First-principles data

formula	space group	functional	result
Ca3 Ge2 Pd12 Sc1	P2$_{1}$/m, monoclinic	DFT-r2SCAN	mass density 8.35 g/cm^3; E$_{hull}$ (compound itself excluded from the hull) 18 meV atom⁻¹; cohesive energy E$_{c}$ 4.46 eV/atom; electronic density of states at the Fermi level N(E$_{F}$) 0.25 per eV per atom
As1 Cd1 Rb1	P6$_{3}$/mmc, hexagonal	r²SCAN+rVV10	mass density 4.80 g/cm^3; E$_{hull}$ (compound itself excluded from the hull) 29 meV atom⁻¹; cohesive energy E$_{c}$ 2.25 eV/atom